{"formula": "MnTl2Na2O6", "sg": "C2/m, No. 12", "xc": "r2SCAN", "heat of formation [eV per atom]": -1.38}